Simulation summary

At the PET-OMAD-S (machine-learned potential) level, Sr2CuAg [P4/mmm, tetragonal] shows a unit-cell volume (Z = 1) of 107.2 Å³. According to r2SCAN, Na2Ca2I3Br3 [R32, rhombohedral] has a conventional cell volume (hexagonal axes) of 1092 Å³ and a number of atoms in the cell of 30. According to r2SCAN+rVV10, Ta4RhSn [I422, tetragonal] has a conventional cell volume (12 atoms) of 216.2 Å³ and a volume per atom of 18.02 Å³. At the r2SCAN level, RbTlS [P3m1] shows a cell volume V of 103.6 Å³ and a number of atoms in the cell of 3. At the r2SCAN level, Rb2BaNb2O7 [Fmm2, orthorhombic] shows a conventional cell volume (Z = 4) of 746.4 Å³. At the r2SCAN level, LiGa2NbO6 [C2/c, monoclinic] shows a volume of the conventional unit cell (40 atoms) of 451.6 Å³. At the PBE level, AlCu [P-6m2, hexagonal] shows a conventional cell volume (2 atoms) of 27.53 Å³ and a volume per atom of 13.76 Å³. According to HSE06, Mn6NiBi2 [P-62m, hexagonal] (remark: not the ground state; doubtful: it relaxed to a cell whose proportions differ from the given one's by over 8%) has a unit-cell volume of 187.6 Å³ and a number of atoms in the cell of 9. According to r2SCAN, BaCd2O3 [Pmmn] has a unit cell volume (Z = 2) of 192.6 Å³. At the r2SCAN level, InCmO3 [R3c, rhombohedral] shows a cell volume (hexagonal axes, 30 atoms) of 421.8 Å³. At the PBE level, Ca4GdO(BO3)3 [Cm] shows a volume of the conventional unit cell (36 atoms) of 461.9 Å³. According to AM05, MgCd4HgSe6 [Cm] has a cell volume V (24 atoms) of 685.9 Å³.